Computed values

Q: What does Meep, on r2SCAN give for GaAlO2 in R-3m?
A: The extinction ratio of the wire grid at 193 nm is 10.0 dB and the pass-axis transmittance of the wire grid at 193 nm is 38 %.

Task: estimate the Meep, on r2SCAN with the gap of HSE06 result for Mg19 N18 Zn8 in I4/mmm, No. 139.
Answer: extinction ratio of the wire grid at 193 nm 58.5 dB and pass-axis transmittance of the wire grid at 193 nm 28 %

Q: What does Meep, on r2SCAN give for Y2AsBr2 in R-3m?
A: The extinction ratio of the wire grid at 193 nm is 32.3 dB and the pass-axis transmittance of the wire grid at 193 nm is 28 %.